## Ca$_{2}$F$_{6}$RbTl (Fm-3m, no. 225)
DFT-r2SCAN results
nearest-neighbour bond length d(Ca–F): 2.22 Å
nearest-neighbour bond length d(Rb–F): 3.14 Å
nearest-neighbour bond length d(Tl–F): 3.14 Å

## TaO2I (Cmcm)
r2SCAN+rVV10 results
convex hull distance ΔE$_{hull}$: 0.0 meV atom⁻¹
cohesive energy of the solid: 6.25 eV per atom
theoretical density: 7.41 g/cm³
formation enthalpy with spin-orbit coupling: -2.365 eV per atom

## K2NiF4-type Ba$_{2}$O$_{4}$Sn, Gd$_\text{Ba}$
r2SCAN with HSE06 band edges results
no-phonon line energy for hole trapping by the defect in charge state -1: 3.88 eV
reorganization energy for hole capture by the q = -1 defect: 0.79 eV
average phonon energy for hole capture in charge state -1: 66 meV
lower bound on the electron–phonon coupling strength (Huang–Rhys S) for hole capture at defect charge -1: 12.1
classical barrier ΔE$_{b}$ for non-radiative hole capture in the -1 charge state: 3.00 eV
PL peak position for radiative hole capture by the -1 charge state: 3.08 eV

## Ag$_{2}$F$_{4}$Ni (Pbam, no. 55)
DFT-r2SCAN results
heat of formation: -1.64 eV per atom

## In$_{6}$Sr (P4/nbm, no. 125)
DFT-r2SCAN results
heat of formation: -0.30 eV per atom

## erbium copper iron oxide ErCu3Fe4O12 (Im-3, No. 204), (211) surface plane, ErFeO2 (out of ErCuFe2O2) termination above O and O, from the bulk band edges
r2SCAN+U results
remark: 4f levels left out
CBM depth below vacuum: 5.13 eV

## BaFPRu (P4/nmm, no. 129), +1% uniaxial strain parallel to [100]
PET-MAD-S 1.6 (machine-learned potential) results
mean atomic volume: 19.6 Å^3/atom

## MgS0.125Se0.875/In0.875Al0.125P on In0.875Al0.125P(110)
HSE06 + SOC results
valence band offset E$_{v}$(first layer) − E$_{v}$(second layer): -1.377 eV
calculated E$_{g}$(first layer): 3.589 eV
calculated E$_{g}$(second layer): 1.665 eV

## Se$_{2}$W (P6$_{3}$mc, no. 186)
r2SCAN+rVV10 and r2SCAN results
frequency of the most intense IR-active phonon: 248 cm⁻¹
intensity of the strongest IR band: 25.4 km/mol
total integrated IR intensity: 28.7 km/mol
ω$_{LO}$,max: 311 cm⁻¹

## Ni14IrPt (Amm2)
DFT-r2SCAN results
mean atomic volume: 11.3 Å^3/atom

## C2H4N2O4 (P-1)
r2SCAN+rVV10 results
C$_{45}$: 0.8 GPa
C$_{46}$: -0.1 GPa
C$_{56}$: 0.7 GPa

## Al$_{2}$MnPd$_{9}$ (P4/mmm, no. 123)
DFT-r2SCAN results
nearest-neighbour bond length d(Pd–Al): 2.72 Å
distance between nearest palladium atoms: 2.72 Å
nearest-neighbour bond length d(Mn–Pd): 2.76 Å